DFT results

We ran DD-RSH-CAM on interstitial Pd in MgO (Fm-3m) and found that its zero-phonon transition energy for hole capture by the q = 0 defect is 4.39 eV and its mean phonon energy ħω for hole capture at q = 0 is 52 meV.
We ran r2SCAN on Zr2InGa2 (P4/mbm) and found that its absorption cross section per particle volume (C_abs/V) for a small sphere immersed in water, 400 to 700 nm is 11 μm²/μm³ and its absorption cross section per particle volume (C_abs/V) for a small sphere immersed in water, 700 to 1350 nm is 4.5 μm²/μm³.